Simulation summary

According to BEEF-vdW, with its ensemble's spread, B2 ErAu has an enthalpy of formation of -0.85 eV atom⁻¹.